DFT results

| formula | space group | system | method | remark | result |
|---|---|---|---|---|---|
| SrCa2SnSe4 | P2/m, monoclinic | - | r2SCAN and r2SCAN+rVV10 | - | maximum polar-mode LO frequency ωLO 251 cm^-1 |
| Sm(0001) [P63/mmc] contact on BaTiO3(11-20) [R3m] | - | - | r2SCAN+rVV10 with HSE06 band edges | this method failed a lab check: a barrier's change between two metals on one substrate; 4f levels left out | electron injection barrier 0.223 eV; hole injection barrier 3.44 eV |
| corundum-type Mg4Ta2O9 | P-3c1, trigonal | - | LDA | - | formation energy -3.16 eV/atom |
| LiYbSb | Pnma | - | r2SCAN with spin–orbit coupling | The undoped crystal's own electrons and holes change the coefficient by 10 μV/K or more up to 10²¹ per cm³ at 300 K, up to 10²¹ at 600 K and up to 10²¹ at 900 K, and the second set's often at heavier doping and lower temperature too. Those values, of which some even have their sign reversed, hang on the overlap, and on giving electrons and holes the same relaxation time. r2SCAN can close a real gap; The holes are so heavy that they may hop rather than move in bands, which the calculation assumes | undoped Seebeck coefficient at room temperature in the density-of-states scattering model -106 μV K⁻¹; undoped Seebeck coefficient at 600 K in the density-of-states scattering model -65 μV K⁻¹; undoped Seebeck coefficient at 900 K in the density-of-states scattering model -44 μV K⁻¹ |
| ScInAl2N4 | P3m1, trigonal | oxygen dopant on a nitrogen site (O_N) (site 1 of 8), on 1 of 32 sublattice sites | GGA-PBEsol | doubtful | substitution energy E_sub -2.18 eV |
| NiRhPdAl | F-43m, cubic | - | r²SCAN | - | shortest Ni–Pd bond length 2.57 angstrom; shortest Ni–Rh bond length 2.57 angstrom; shortest Rh–Al bond length 2.57 angstrom |
| La2AgInTe5 | Cmc21, orthorhombic | - | r2SCAN+rVV10 | - | average volume per atom 31.1 Å^3/atom |
| Ho2CuB4O10 | P21/c, monoclinic | - | r2SCAN+U | - | EFG tensor eigenvalue Vzz for Cu -17.5 ×10²¹ V/m²; EFG asymmetry parameter η at the Cu site 0.47; magnitude of the Cu quadrupole coupling constant 93.1 MHz; highest zero-field quadrupole resonance frequency of the Cu nuclei 48.2 MHz |
| ZnVO3 | P-1, triclinic | - | r2SCAN+rVV10 | - | magnetization M 0.20 μB per atom |
| Ba4InGa3 | Pmm2, orthorhombic | - | r²SCAN | - | occupation n_4s per Ga atom 1.4; band center ε_4s − EF of occupied Ga states -5.73 eV; occupation n_4p per Ga atom 2.8; band center ε_4p − EF of occupied Ga states -1.43 eV |
| SrNiSnAs | Cmcm, orthorhombic | - | r²SCAN | - | average partial charge on strontium by Bader partitioning 1.40 e; average partial charge on nickel by Bader partitioning -0.51 e; average partial charge on tin by Bader partitioning -0.05 e; average partial charge on arsenic by Bader partitioning -0.84 e |
| CrNi8Ir2 | C2/m, monoclinic | - | r²SCAN | - | mean Bader basin volume V_Bader of Cr 9.9 Å3; mean Bader basin volume V_Bader of Ni 10.7 Å3; mean Bader basin volume V_Bader of Ir 15.4 Å3 |